Compound, Symmetry, Theory, Result
Al1 Ga1 O3, "Pmn21, no. 31", MACE-MPA-0+D3(BJ) (machine-learned potential), cell volume V 141.4 Å³; number of formula units Z 2
Hf1 Mo2 Si4 Zr3, "Amm2, no. 38", PBEsol, cell volume V (20 atoms) 332.7 Å³
Bi6 Se13 Sr4, "P21/m, no. 11", r2SCAN+rVV10, cell volume V 1334 Å³; number of atoms in the cell 46; volume per atom 29.01 Å³
TiCr3O6, R3, MACE-MPA-0 (machine-learned potential), "cell volume V (hexagonal axes, 30 atoms) 320.4 Å³"
As1 Co1 O5 V1, "C2/c, no. 15", r2SCAN+U, cell volume V (32 atoms) 378.2 Å³
NbMo, Cmm2, LDA, cell volume V (12 atoms) 191.7 Å³; volume per atom 15.97 Å³
Ag2 Hf1 Pt1, "I4/mmm, no. 139", PBEsol, cell volume V (8 atoms) 135.1 Å³
Cl2 Cu1 K1, "R-3m, no. 166", optB88-vdW, cell volume V (hexagonal axes) 419.1 Å³; number of formula units Z 3; volume per atom 34.93 Å³
B1 Rh6 Sc2, "Fm-3m, no. 225", r2SCAN, cell volume V 505.2 Å³; number of formula units Z 4
As1 Ga1 In1 Sb1, "P3m1, no. 156", MACE-MPA-0 (machine-learned potential), cell volume V 120.7 Å³; number of formula units Z 1
C1 Nb3 Rh1, "Cmcm, no. 63", r2SCAN, cell volume V 298.2 Å³; number of formula units Z 4; volume per atom 14.91 Å³
Ga1 O3 Sn1, "R-3, no. 148", r2SCAN, "cell volume V (hexagonal axes, 30 atoms) 325.5 Å³"